At the hybrid DFT (HSE06) level, the germanium–nitrogen complex (Ge_{Zr}–N_{O}) in monoclinic zirconium dioxide (space group P2_1/c, monoclinic) (remark: the host may rearrange around Ge_Zr–N_O(+7); Ge_Zr–N_O(+7) may not be converged) shows a pairing energy for Fermi level at the host's own trapped hole's level (energy released on pairing) of 1.65 eV.
At the DFT (r2SCAN) level, Si on Hf's site next to Ta on Hf's site in monoclinic HfO2 (space group P21/c) (remark: some electrons of Si_Hf–Ta_Hf(-2) may be the host's own; some electrons of Si_Hf(-2) may be the host's own) shows a pairing energy for Si_{Hf}′′ + Ta_{Hf}× ⇌ (Si_{Hf}–Ta_{Hf})′′ (energy released on pairing) of 0.14 eV.
According to hybrid DFT (HSE06), the iron–gallium complex (Fe_{Ga}–Ga_{i}) in gallium nitride (remark: Fe_Ga–Ga_i(+3) has rearranged away from the named sites) has a pairing energy for Fermi level at the valence band maximum (energy released on pairing) of 1.38 eV.